First-principles data

Al<sub>3</sub>AuIr<sub>2</sub>Zr<sub>3</sub> in P-62m, no. 189 / r2SCAN / K<sub>0</sub> 165 GPa